Calculated properties

EuKPSe4 [P21/m, no. 11] was studied in r2SCAN0, where its spin magnetic moment of Eu equals 6.95 μ_B.